Calculated properties

At the hybrid DFT (HSE06) level, Cs2CuHgCl6 (I4/mmm) shows a calculated minimum direct band gap of 2.33 eV and a calculated band gap in the presence of spin-orbit coupling of 2.29 eV.
At the hybrid DFT (HSE06) level, Cs2 F7 Hg2 (P-1) shows a calculated minimum direct band gap of 0.79 eV and a calculated band gap in the presence of spin-orbit coupling of 0.71 eV.
According to hybrid DFT (HSE06), RbLi2VS4 (Ama2) has a calculated minimum direct band gap of 2.54 eV and a calculated band gap in the presence of spin-orbit coupling of 2.50 eV.
At the evGW0 level, Ge (on the r2SCAN structure) shows a calculated minimum direct band gap of 0.84 eV.